With r2SCAN+rVV10, we obtain for MgCdSe2 (P3m1) a volume per atom of 27.2 Å^3/atom.